First-principles data

r2SCAN gives amorphous Ni50Mo32W18 (remark: a learned potential made the glass; some cells are partly ordered; this method failed its lab check) a thermal conductivity at 100 K of 2.49 W/(m·K), a thermal conductivity at 150 K of 3.58 W/(m·K), a thermal conductivity at 200 K of 4.60 W/(m·K), a thermal conductivity at 250 K of 5.61 W/(m·K), a thermal conductivity at 400 K of 8.59 W/(m·K) and a thermal conductivity at 500 K of 10.6 W/(m·K). AM05 predicts that Ag2Ga2S3Te (space group C2) (+1.5% biaxial strain in the (010) plane) has a volume per atom of 23.3 Å³/atom. r2SCAN predicts that tetragonal CsRbLi2Te2 (space group P4mm, no. 99) (on the lattice of CsKLi2Te2) has a computed Eg^dir of 2.847 eV. HISS gives triclinic Sr2WCO6 (space group P-1, no. 2) a computed Eg^dir of 3.318 eV, an arithmetic mean of the Voigt and Reuss shear moduli of 57.77 GPa, a Hill Young's modulus EH of 153.8 GPa, a νH of 0.331, a longitudinal sound velocity vl (polycrystalline) of 5.910 km s⁻¹ and a S-wave velocity of the polycrystalline material of 2.970 km s⁻¹. r2SCAN predicts that monoclinic YMg3Zn (space group P2_1/m, no. 11) has an EFG Vzz (Y) of 5.06 ×10²¹ V/m², a (Vxx − Vyy)/Vzz at the Y site of 0.92, an EFG Vzz (Zn) of -1.42 ×10²¹ V/m², a (Vxx − Vyy)/Vzz at the Zn site of 0.77, an absolute value of eQV_zz/h at the zinc nucleus of 4.19 MHz and a highest zero-field quadrupole resonance frequency of the Zn nuclei of 1.15 MHz. r2SCAN gives SrPd2P (space group Pnma) an ε1 at 633 nm of 7.8 and an imaginary dielectric function ε2(633 nm) of 14. r2SCAN predicts that Li3IrO4 (space group C2/m) has an average Bader charge of Li of 0.90 e, an average Bader charge of Ir of 1.96 e and an average Bader charge of O of -1.17 e. r2SCAN+rVV10 predicts that a bismuth atom occupying a sulfur lattice site (next to 3 Mo) in hexagonal WMo3S4Te4 (space group P-6m2, no. 187) (1 in 16) has a substitution energy E_sub of 2.11 eV. r2SCAN gives hexagonal Pd3Al2 (space group P6_3/mmc, no. 194) a ħω_p (intraband, unscreened) of 3.61 eV, a minimum unscreened plasma energy over polarizations of 3.31 eV, an energy of the lowest plasmon mode of 16.84 eV, a localised surface plasmon Q factor (−ε1/ε2) for 633 nm light of 0.31, a solar absorptivity of the opaque material of 36 % and a daylight transmittance of a 10 nm film of 22 %. r2SCAN+rVV10 predicts that KSmGeSe4 (space group P21) has a mass density of 4.81 g cm⁻³ and an energy relative to competing phases of -21 meV/atom. As measured, KSmGeSe4 (monoclinic) has a density of 4.76 g/cm³ (calculated from X-ray cell). r2SCAN predicts that tetragonal Mn(BH4)2 (space group P-4n2, no. 118) has a net spin moment of 0.00 μB/atom. r2SCAN predicts that hexagonal YRh3Cu2 (space group P6/mmm, no. 191) has an average Bader charge of Y of 1.86 e, an average Bader charge of Rh of -0.57 e and an average Bader charge of Cu of -0.08 e. r2SCAN with spin–orbit coupling predicts that cubic TiVRu2 (space group Fm-3m, no. 225) has a magnetocrystalline anisotropy constant of 0.62 MJ/m³ and a MAE of 0.21 meV per magnetic atom. r2SCAN predicts that trigonal Pb2H2O2ClBr (space group P3m1, no. 156) has a harmonic average of the effective mass of holes over crystal directions of 1.775 m_e and a median of the optical transition energies of 6.473 eV. r2SCAN predicts that orthorhombic PbReO4Cl (space group Pmn2_1, no. 31) has an elastic constant C44 of 19.2 GPa, an elastic constant C55 of 14.3 GPa and an elastic constant C66 of 9.5 GPa. PBEsol gives tetragonal CaFeMnP2 (space group I-4m2, no. 119) a volume per atom of 14.1 Å³/atom. r2SCAN predicts that triclinic Nd2As4O9 (space group P-1, no. 2) (remark: 4f levels left out) has a ΔE_hull of 1 meV/atom and a mass density of 5.10 g cm⁻³. r2SCAN gives the (110) surface of LiPt2Zn (space group Fm-3m) a work function φ of 4.45 eV. r2SCAN gives tetragonal Ca2IrC (space group P4/mmm, no. 123) an absorptive part of the interband relative permittivity at 0.5 eV of 8.5, an absorptive part of the interband relative permittivity at 0.75 eV of 9.4, an absorptive part of the interband relative permittivity at 1 eV of 11, an absorptive part of the interband relative permittivity at 1.25 eV of 6.1, an absorptive part of the interband relative permittivity at 1.5 eV of 6.7 and an absorptive part of the interband relative permittivity at 2 eV of 8.1. r2SCAN+U and HSE06 gives triclinic Cu2Mn(AsO4)2 (space group P-1, no. 2) a frequency of the strongest IR mode of 771 cm^-1, a band strength A of the most intense IR absorption of 1536 km/mol, an IR intensity summed over all modes of 7549 km/mol and an ωLO,max of 912 cm^-1. r2SCAN+rVV10 gives rhombohedral Ac2InTe (space group R-3m, no. 166) an E_f of -1.11 eV per atom. r2SCAN predicts that orthorhombic Ca3In2O6 (space group Pmc2_1, no. 26) has a computed Kane energy at the minimum direct band gap of 0.27 eV. r2SCAN predicts that monoclinic NaPbPdO4 (space group C2/c, no. 15) has a hole mass 19° off the ab-plane normal of 2.2 m_e, a hole effective mass along [010] of 4.3 m_e and a hole effective mass at 19 degrees from the crystallographic a direction of 14 m_e. r2SCAN+U gives DyMnO3 (space group Pnma) an averaged Dy self-IFC of 220 N/m, an averaged Mn self-IFC of 336 N/m and an averaged O self-IFC of 182 N/m. r2SCAN gives monoclinic Ce2EuSi2S8 (space group Cc, no. 9) a ΔE_hull of 0.0 meV/atom, a cohesive energy of the solid of 5.04 eV per atom and a mass density of 3.90 g cm⁻³. r2SCAN predicts that orthorhombic PaNp2S6 (space group Immm, no. 71) has an unsigned on-site spin magnetic moment (Np, w/ SOC) of 3.16 Bohr magnetons and a net spin magnetic moment including spin–orbit interaction of 6.71 μB per formula unit. r2SCAN gives trigonal Ba2CaO3 (space group P-3m1, no. 164) a volume per atom of 18.6 Å³/atom. r2SCAN gives orthorhombic PbHo2S4 (space group Pnma, no. 62) an averaged Pb self-IFC of 39 N/m, an averaged Ho self-IFC of 134 N/m and an averaged S self-IFC of 99 N/m. r2SCAN predicts that orthorhombic LaZnGa4 (space group Cmcm, no. 63) has a computed band gap of 0.00 eV. HSE06 with spin–orbit coupling predicts that hole carriers in rhombohedral GaS (space group R-3m, no. 166) has a thermoelectric power at 300 K and a carrier density of 1e+18 cm⁻³ of 490 uV/K, a thermoelectric power at 300 K and a carrier density of 1e+19 cm⁻³ of 294 uV/K, a thermoelectric power at 300 K and a carrier density of 1e+20 cm⁻³ of 118 uV/K and a thermoelectric power at 300 K and a carrier density of 1e+21 cm⁻³ of 26 uV/K. r2SCAN+rVV10 predicts that triclinic C14H16Cl2PtS2 (space group P-1, no. 2) has a mean atoms-in-molecules (AIM) basin volume for Pt of 22.2 Å³, a mean atoms-in-molecules (AIM) basin volume for C of 11.0 Å³, a mean atoms-in-molecules (AIM) basin volume for H of 6.5 Å³, a mean atoms-in-molecules (AIM) basin volume for S of 19.9 Å³ and a mean atoms-in-molecules (AIM) basin volume for Cl of 31.2 Å³. PBEsol0 gives HfTi2Ru3Al6 (space group Imm2) a computed band gap of 1.37 eV.